β-RuP4 (space group P-1); r2SCAN; B/G ratio: 1.35; longitudinal wave velocity: 8.07 km s⁻¹; v_t: 4.93 km s⁻¹; average elastic wave velocity v_m: 5.44 km s⁻¹; T_D: 648 K; κ_ph,min: 1.6 W/mK
trigonal Sr3Al2ZrO9 (space group P-3m1, No. 164); r2SCAN (remark: metallic, and in good metals electrons carry most of the heat); B/G ratio: 1.91; longitudinal wave velocity: 7.33 km s⁻¹; v_t: 4.07 km s⁻¹; average elastic wave velocity v_m: 4.53 km s⁻¹; T_D: 590 K; κ_ph,min: 1.6 W/mK
orthorhombic Y2MnC2 (space group Pnma, No. 62); r2SCAN (remark: metallic, and in good metals electrons carry most of the heat); B/G ratio: 1.58; longitudinal wave velocity: 6.16 km s⁻¹; v_t: 3.61 km s⁻¹; average elastic wave velocity v_m: 4.00 km s⁻¹; T_D: 476 K; κ_ph,min: 1.2 W/mK
hexagonal HfTi5Al3 (space group P6_3/mcm, No. 193); r2SCAN (remark: metallic, and in good metals electrons carry most of the heat); B/G ratio: 1.55; longitudinal wave velocity: 6.24 km s⁻¹; v_t: 3.68 km s⁻¹; average elastic wave velocity v_m: 4.07 km s⁻¹; T_D: 471 K; κ_ph,min: 1.1 W/mK
Ba3Rh7P2 (space group R-3m); r2SCAN (remark: metallic, and in good metals electrons carry most of the heat); B/G ratio: 2.37; longitudinal wave velocity: 4.18 km s⁻¹; v_t: 2.17 km s⁻¹; average elastic wave velocity v_m: 2.43 km s⁻¹; T_D: 270 K; κ_ph,min: 0.66 W/mK
rhombohedral Ta3Nb2Mo2 (space group R-3m, No. 166); r2SCAN (remark: metallic, and in good metals electrons carry most of the heat); B/G ratio: 3.78; longitudinal wave velocity: 4.74 km s⁻¹; v_t: 2.10 km s⁻¹; average elastic wave velocity v_m: 2.37 km s⁻¹; T_D: 272 K; κ_ph,min: 0.74 W/mK
monoclinic calcium oxalate (space group C2/m, No. 12); r2SCAN; B/G ratio: 3.45; longitudinal wave velocity: 5.89 km s⁻¹; v_t: 2.69 km s⁻¹; average elastic wave velocity v_m: 3.04 km s⁻¹; T_D: 362 K; κ_ph,min: 1.0 W/mK
rhombohedral platinum(IV) oxide (space group R-3m, No. 166); r2SCAN+rVV10; B/G ratio: 1.78; longitudinal wave velocity: 3.94 km s⁻¹; v_t: 2.23 km s⁻¹; average elastic wave velocity v_m: 2.48 km s⁻¹; T_D: 325 K; κ_ph,min: 0.90 W/mK